Simulation summary

Cr2VO6 in Pbcn by r2SCAN+U -> V magnetic moment 0.31 μ_B
Tl2HgNpI6 in R3 by r2SCAN+rVV10 -> Np magnetic moment 3.17 μ_B
LaY3Co2 in C2/m by r²SCAN -> La magnetic moment 0.09 μ_B
VCr2Mn in F-43m by r²SCAN -> V magnetic moment -1.87 μ_B, Mn magnetic moment 2.81 μ_B
CaPtRhO6 in P-31c by r²SCAN -> Pt magnetic moment 0.29 μ_B, Rh magnetic moment 0.90 μ_B, O magnetic moment 0.23 μ_B
HfZr2Fe2Pd2As4 in Pm by r²SCAN -> Hf magnetic moment -0.12 μ_B
ordered CrTeI0.5Cl0.5 in Pmm2 by r2SCAN+rVV10 -> I magnetic moment -0.03 μ_B
TlPbMnCl6 in P1 by r2SCAN+U+rVV10 -> Mn magnetic moment 3.75 μ_B